Crystal, Symmetry, System, Theory, Remark, Result, expt.
C22H16CoN14S2, P-1, -, r²SCAN+rVV10, -, elastic stiffness C24 -3.6 GPa; elastic stiffness C25 -3.5 GPa; elastic stiffness C26 3.8 GPa; elastic stiffness C34 -0.4 GPa; elastic stiffness C35 -9.4 GPa; elastic stiffness C36 -1.1 GPa, -
Y2BiO2, I4/mmm, -, LAK, -, density of states within about 0.4 eV of the Fermi energy 0.119 states/eV per atom, -
ThCr2Si2-type BaRu2As2, -, isolated Ga impurity, r2SCAN, it replaces As, dissolution energy at saturation 0.69 eV; change in volume on solute incorporation 1.9 Å³ per solute atom, -
SrMgTe2, R-3m, -, LDA, -, hole effective mass mh* harmonically averaged over directions 0.287 m_0, -
AuInSe2, I-42m, "(103) slab, Se termination above In, from the bulk band edges", r²SCAN+rVV10, -, CBM depth below vacuum 4.23 eV, -
NaLiSiF6, P312, -, r2SCAN, -, DOS effective mass md* of the conduction band 0.62 m_0; effective DOS Nc (T = 300 K) 1.2e+19 per cm³; energy separation to the next conduction band 4.52 eV; effective hole mass 36 m_0; density of states effective mass of holes 37 m_0; effective density of states at the valence band edge at 300 K 5.7e+21 per cm³, -
Hg2Zn4S5Se, R3m, -1% biaxial strain in the (0001) plane, r2SCAN, -, volume per atom 21.8 Å^3/atom, -
Al5Sb3Te3, Cm, temperature: 300, r2SCAN, -, lattice thermal conductivity κL in the c direction at 300 K from the phonon BTE with the r2SCAN functional 10.06 W/(m·K), -
Cs2AcPu3O12, C2/m, -, r²SCAN+U, -, Bader partial charge averaged over Cs sites 0.90 e; Bader partial charge averaged over Ac sites 2.36 e; Bader partial charge averaged over Pu sites 2.72 e; Bader partial charge averaged over O sites -1.03 e, -
KP3, P1, -, HSE06, -, computed band-gap energy 2.63 eV, -
Cr3Si-type V3Pt, -, -, PBEsol, -, unit-cell edge length a 4.754 Å, a = 4.817 Å (A15)
Sc4Ge2O, I4/mmm, -, r2SCAN, -, magnetic moment at the Ge site -0.04 Bohr magnetons, -
EuSc2O4I, P4/mmm, -, r2SCAN, without LO-TO splitting, top zone-centre optical mode 560 1/cm, -
Tl2InPuS4, P2/m, -, r²SCAN+rVV10, -, computed E_gap with SO coupling 0.00 eV, -
YPt3(100)/NdOCl(001) interface, -, -, r²SCAN+rVV10, -, shortest nearest-neighbor distance across the interface 2.70 Å; interface dipole -0.10 eV, -
ordered Zr0.75Ti0.25Rh, P4/mmm, "(110) slab, 4.4 Å film", PBEsol, -, electron work function 3.87 eV, -